Calculated properties

tungsten germanide (WGe2) in Pnma, (113) face | RPBE | surface energy σ: 1.4 J/m2
CdAlSbTe in R3m, (11-20) surface | r²SCAN+rVV10 | surface energy σ: 0.5 J/m2
lead titanium oxide (PbTiO3) in P4122, (100) face | r2SCAN | surface energy σ: 0.8 J/m2
Cr3IrN in Pm-3m, (111) surface | r2SCAN | surface energy σ: 2.4 J/m2